## monoclinic Cl<sub>3</sub>Er (C2/m)
rVV10 results
volume of the unit cell (Z = 4): 467.8 Å³
volume per atom: 29.24 Å³

## tetragonal AlCu<sub>2</sub>Ni (P4/mmm)
r2SCAN meta-GGA results
cell volume (Z = 1): 46.48 Å³

## Al3GaP4 (P-43m)
DFT-LDA results
unit cell volume (8 atoms): 159.5 Å³

## PbSb2O6-type CaSb2O6 (P-31m)
r2SCAN meta-GGA results
unit cell volume (Z = 1): 120.4 Å³

## AgGa2O2(AsO4) (C2/c)
r2SCAN meta-GGA results
cell volume V (Z = 4): 534.4 Å³
volume per atom: 13.36 Å³

## SrAl2O4 (Ama2)
SevenNet-l3i5+D3(BJ) (machine-learned potential) results
cell volume (28 atoms): 388.9 Å³

## monoclinic C<sub>6</sub>Si<sub>5</sub>Sn (Pm)
r2SCAN meta-GGA results
volume of the unit cell (12 atoms): 134.3 Å³
volume per atom: 11.19 Å³

## Pb4SSe3 (Pmmm)
PET-OMAD-S (machine-learned potential) results
volume of the conventional unit cell: 222.1 Å³
number of atoms in the cell: 8

## rhombohedral CdS (R3m)
MS-B86bl results
conventional cell volume (hexagonal axes, 24 atoms): 624.9 Å³

## hexagonal C<sub>3</sub>GaTa<sub>4</sub> (P6<sub>3</sub>/mmc)
r2SCAN meta-GGA results
cell volume V: 202.9 Å³
number of formula units Z: 2
volume per atom: 12.68 Å³

## monoclinic BeF<sub>3</sub>Li (C2/c)
r2SCAN+rVV10 results
volume of the unit cell: 352.0 Å³
number of atoms in the cell: 40

## tetragonal CaNa<sub>2</sub>O<sub>7</sub>Ta<sub>2</sub> (I4/mmm)
r2SCAN+rVV10 results
volume of the unit cell: 311.8 Å³
number of atoms in the cell: 24